Formula, Symmetry, Method, Result
Rb3TiF8, Cmcm, r2SCAN, 4p orbital population per Rb atom (occupied states) 6.0; occupied Rb 4p band centre relative to the VBM -6.91 eV; 3d orbital population per Ti atom (occupied states) 1.7; occupied Ti 3d band centre relative to the VBM -2.86 eV; 2p orbital population per F atom (occupied states) 5.6; occupied F 2p band centre relative to the VBM -1.56 eV
ZnSiTeO6, P-31c, r2SCAN, 5p orbital population per Te atom (occupied states) 1.3; occupied Te 5p band centre relative to the VBM -5.44 eV; 2p orbital population per O atom (occupied states) 5.1; occupied O 2p band centre relative to the VBM -2.75 eV